Simulation summary

r2SCAN run on CaHg2O2 in C2/m, no. 12 finished: conventional cell volume (Z = 4) = 376.6 Å³
MACE-MPA-0 (machine-learned potential) run on Sn6Si3Ge in R3m finished: unit cell volume (hexagonal axes) = 872.6 Å³, number of atoms in the cell = 30